P31c Si3N4(10-10) on Im-3m Fe(110)
functional: r2SCAN+rVV10
remark: an idealized interface; this method failed its lab check
inverse interfacial capacitance density in the static limit: -0.9 m²/F
extra SiO₂-equivalent thickness with electronic and lattice screening: -0.3 angstrom